Calculated properties

- SrCaTeSe (space group R3m, #160), conduction-band electrons: r2SCAN + spin-orbit coupling S (900 K, doping 1e+18 cm⁻³) -633 μV K⁻¹, S (900 K, doping 1e+19 cm⁻³) -436 μV K⁻¹, S (900 K, doping 1e+20 cm⁻³) -243 μV K⁻¹, S (900 K, doping 1e+21 cm⁻³) -87 μV K⁻¹
- GaSbS3 (space group Pnma, #62), positive charge carriers (holes): r2SCAN + spin-orbit coupling S (900 K, doping 1e+18 cm⁻³) 777 μV K⁻¹, S (900 K, doping 1e+19 cm⁻³) 579 μV K⁻¹, S (900 K, doping 1e+20 cm⁻³) 381 μV K⁻¹, S (900 K, doping 1e+21 cm⁻³) 184 μV K⁻¹
- PtSi3P2 (space group P1, #1), positive charge carriers (holes): r2SCAN + spin-orbit coupling (remark: The undoped crystal's own electrons and holes change the coefficient by 10 μV/K or more up to 10¹⁹ per cm³ at 900 K, and the second set's often at heavier doping and lower temperature too. Those values hang on the gap, and on giving electrons and holes the same relaxation time. r2SCAN usually makes a gap too narrow. HSE06 gives these bands a gap of 1.00 eV) S (900 K, doping 1e+18 cm⁻³) 147 μV K⁻¹, S (900 K, doping 1e+19 cm⁻³) 446 μV K⁻¹, S (900 K, doping 1e+20 cm⁻³) 275 μV K⁻¹, S (900 K, doping 1e+21 cm⁻³) 119 μV K⁻¹
- Cd2OS (space group Cmc21, #36), conduction-band electrons: r2SCAN + spin-orbit coupling (remark: The undoped crystal's own electrons and holes change the coefficient by 10 μV/K or more up to 10¹⁸ per cm³ at 600 K and up to 10¹⁹ at 900 K, and the second set's often at heavier doping and lower temperature too. Those values hang on the gap, and on giving electrons and holes the same relaxation time. r2SCAN usually makes a gap too narrow. HSE06 gives these bands a gap of 1.06 eV) S (900 K, doping 1e+18 cm⁻³) -169 μV K⁻¹, S (900 K, doping 1e+19 cm⁻³) -183 μV K⁻¹, S (900 K, doping 1e+20 cm⁻³) -72 μV K⁻¹